crystal; space group; method; remark; result
ZnC2O4N4H6; #7; r2SCAN+rVV10; -; elastic modulus c46 1.4 GPa
Sr3Au3Sn2; #63; r²SCAN; -; "bare Drude plasma energy 3.08 eV; lowest principal unscreened plasma frequency 2.17 eV; first (lowest) plasmon energy 10.75 eV; −ε1/ε2 at 633 nm 0.05; solar absorptance αs (opaque) 45 %; luminous transmittance of a 10 nm thick film 32 %"
Ba6Tc2ON6; #148; r²SCAN; -; "average Bader volume of Ba 26.5 Å3; average Bader volume of Tc 21.1 Å3; average Bader volume of O 15.8 Å3; average Bader volume of N 17.7 Å3"
Fr2AgPS4; #2; r2SCAN+rVV10; -; volume 29.8 Å³ per atom
Ti2AgZn3; #123; r²SCAN; metallic, and in good metals electrons carry most of the heat; "Pugh's ratio B/G 2.01; longitudinal speed of sound 5.10 km/s; transverse wave speed cT 2.79 km/s; Debye-averaged speed of sound 3.11 km/s; θ_Debye 372 K; κL,min 0.96 W/(m·K)"
Ca2Au7Al3; #10; r²SCAN; -; worst-axis ρ0λ 17.2 ×10⁻¹⁶ Ω m²
SrTe2O6; #149; r²SCAN; -; "electric field gradient (EFG) Vzz at strontium nuclei -2.08 ×10²¹ V/m²; asymmetry parameter η of the Sr EFG tensor 0.00; abs(CQ) for Sr 15.4 MHz; highest zero-field quadrupole resonance frequency of the Sr nuclei 2.56 MHz; electric field gradient (EFG) Vzz at oxygen nuclei 10.4 ×10²¹ V/m²; asymmetry parameter η of the O EFG tensor 0.62"
Ag3HBr4; #4; r2SCAN+rVV10 shifted to the HSE06 gap; -; "static index of refraction (electronic only) 2.10; high-frequency dielectric constant 4.39; refractive index at a wavelength of 589 nm 2.19; birefringence Δn at long wavelengths 0.105; birefringence at 589 nm 0.126; photon energy at which the direct absorption coefficient reaches 1 μm⁻¹ 2.76 eV"